First-principles data

Q: What does HSE06@PBE give for a KCNS(010) slab [#57] (9.9 Å film)?
A: The computed band gap is 5.34 eV.

Q: What does r2SCAN with HSE06 band edges give for magnesium substituting for copper in ordered CuIn$_{0.5}$Al$_{0.5}$Se$_2$ [#82] (site 2c at 0 0.5 0.25)?
A: The transition level above valence band (+1/0) is 1.45 eV and the transition level below conduction band (+1/0) is 0.01 eV.

Q: What does r2SCAN+rVV10 give for La$_4$N$_2$Se$_3$ [#15]?
A: The field gradient Vzz (N) is 0.72 ×10²¹ V/m², the field gradient's asymmetry (N) is 0.63, the quadrupole coupling size (N) is 0.358 MHz and the highest NQR line (N) is 0.324 MHz.

Q: What does HSE06 hybrid DFT give for an ordered MgTe$_{0.75}$S$_{0.25}$(110) slab [#31] (terminated by MgS over MgTe, from the bulk band edges)?
A: The surface electron affinity is 2.90 eV.